Calculated properties

Within r2SCAN, Bi3SnTa3WO16 [C2, no. 5] is found to have a volume of the conventional unit cell (96 atoms) of 1329 Å³ and a volume per atom of 13.84 Å³.
Within r2SCAN, Be5SiC2N2 [Pmmn] is found to have a unit-cell volume (Z = 2) of 153.8 Å³.